Within r²SCAN, monoclinic Ge1 Rh1 Sc2 [P2_1/m] is found to have a density of states at the Fermi energy of 0.39 per eV per atom.

orthorhombic Sc3 Sn1 Zn2 [Cmmm] was studied in r²SCAN, where its density of states at the Fermi energy equals 0.56 per eV per atom.

tetragonal Ga1 Pd2 Sr1 Zn1 [I-4m2] was studied in r²SCAN, where its density of states at the Fermi energy equals 0.39 per eV per atom.

Within r²SCAN, tetragonal Ca2 In1 Si2 [P4/mbm] is found to have a density of states at the Fermi energy of 0.32 per eV per atom.

tetragonal Au1 Co1 Mg2 N1 [P4/mmm] was studied in r²SCAN, where its density of states at the Fermi energy equals 0.24 per eV per atom.

cubic Ga16 Pd7 Zr6 [Fm-3m] was studied in r²SCAN, where its density of states at the Fermi energy equals 0.34 per eV per atom.

Within r²SCAN, tetragonal Pu1 Sc1 Sn6 [P4/mmm] is found to have a density of states at the Fermi energy of 0.66 per eV per atom.

tetragonal ordered Y4Sn0.5Ge2.5 [I-4] was studied in r²SCAN, where its density of states at the Fermi energy equals 0.070 per eV per atom.